1. Sr2TiVO6 (C2/m): r2SCAN+U m* of holes at 3° from the a-axis 1.8 m0, hole eff. mass (b direction) 6.0 m0, hole effective mass at 3° from the c* axis 17 m0
2. Bi3NF6 (Pbcm): r2SCAN hole eff. mass (b direction) 0.36 m0